Computed values

Compound & Symmetry & System & Method & Remark & Result \\
\hline
ScAl2CON & R-3m & holes & r²SCAN + SOC & The undoped crystal's own electrons and holes change the coefficient by 10 μV/K or more up to 10¹⁹ per cm³ at 600 K and up to 10²⁰ at 900 K, and the second set's often at heavier doping and lower temperature too. Those values hang on the gap, and on giving electrons and holes the same relaxation time. r2SCAN usually makes a gap too narrow. HSE06 gives these bands a gap of 1.08 eV & highest power factor over relaxation time (300 K) 8.0 ×10¹⁰ W/(m K² s); highest power factor over relaxation time (600 K) 15 ×10¹⁰ W/(m K² s); highest power factor over relaxation time (900 K) 21 ×10¹⁰ W/(m K² s) \\
BaNb2V2O11 & R-3m & electrons & r²SCAN + SOC & - & highest power factor over relaxation time (with a coefficient of at least 100 microvolt per K, 300 K) 7.6 ×10¹⁰ W/(m K² s) \\